First-principles data

r²SCAN+rVV10 predicts that CsTh2Se6 in Immm has an integrated solar absorptance A_sol of an optically flat surface of 63 %, a −ε_1/ε_2 at 633 nm of 0.00, a spectral reflectance at 633 nm of 34 % and a ΔR between polarizations at 633 nm of 41 points. r2SCAN gives Pt4Al4Si3 in P-43m an integrated solar absorptance A_sol of an optically flat surface of 31 %, a −ε_1/ε_2 at 532 nm of 1.10, a spectral reflectance at 532 nm of 70 %, a daylight transmittance at a film thickness of 10 nm of 30 % and a ΔR between polarizations at 532 nm of 0 points. r2SCAN predicts that YNiAl2 in Cmcm has an integrated solar absorptance A_sol of an optically flat surface of 44 %, a −ε_1/ε_2 at 532 nm of 0.10, a spectral reflectance at 532 nm of 54 %, a daylight transmittance at a film thickness of 10 nm of 24 % and a ΔR between polarizations at 532 nm of 9 points. r2SCAN gives barium digermanide in P6/mmm an integrated solar absorptance A_sol of an optically flat surface of 47 %, a −ε_1/ε_2 at 555 nm of 0.00, a spectral reflectance at 555 nm of 41 %, a ΔR between polarizations at 555 nm of 31 points and an ω_p,mid/ω_p,max (principal values) of 1. r2SCAN gives Li2ZnGe3 in Pmn21 an integrated solar absorptance A_sol of an optically flat surface of 51 %, a −ε_1/ε_2 at 250 nm of 0.94, a spectral reflectance at 250 nm of 66 %, a daylight transmittance at a film thickness of 10 nm of 14 %, a ΔR between polarizations at 250 nm of 1 points and an ω_p,mid/ω_p,max (principal values) of 0.63. r²SCAN+rVV10 predicts that ordered Rb0.5K0.5Au2 in Cmcm has an integrated solar absorptance A_sol of an optically flat surface of 48 %, a −ε_1/ε_2 at 633 nm of 0.77 and a spectral reflectance at 633 nm of 47 %. r2SCAN predicts that Lu2TaAlC2 in P63/mmc has an integrated solar absorptance A_sol of an optically flat surface of 44 %, a −ε_1/ε_2 at 633 nm of 0.20, a spectral reflectance at 633 nm of 57 %, a ΔR between polarizations at 633 nm of 13 points and an ω_p,mid/ω_p,max (principal values) of 1. r²SCAN+rVV10 predicts that LiCu4As in Cmcm has an integrated solar absorptance A_sol of an optically flat surface of 35 %, a −ε_1/ε_2 at 633 nm of 0.32 and a spectral reflectance at 633 nm of 61 %. r2SCAN predicts that MgVPt2 in P4/mmm has an integrated solar absorptance A_sol of an optically flat surface of 37 %, a −ε_1/ε_2 at 633 nm of 0.16, a spectral reflectance at 633 nm of 60 % and a daylight transmittance at a film thickness of 10 nm of 20 %. r2SCAN predicts that PdBi2 in I4/mmm has an integrated solar absorptance A_sol of an optically flat surface of 36 %, a −ε_1/ε_2 at 250 nm of 0.32, a spectral reflectance at 250 nm of 49 %, a daylight transmittance at a film thickness of 10 nm of 16 % and a ΔR between polarizations at 250 nm of 2 points. r2SCAN gives Ca2PdAs in Fm-3m an integrated solar absorptance A_sol of an optically flat surface of 53 %, a −ε_1/ε_2 at 633 nm of 0.00, a spectral reflectance at 633 nm of 43 % and a daylight transmittance at a film thickness of 10 nm of 26 %. r2SCAN gives PdAs in P63/mmc an integrated solar absorptance A_sol of an optically flat surface of 28 %, a −ε_1/ε_2 at 532 nm of 0.79, a spectral reflectance at 532 nm of 66 %, a daylight transmittance at a film thickness of 10 nm of 29 % and a ΔR between polarizations at 532 nm of 4 points.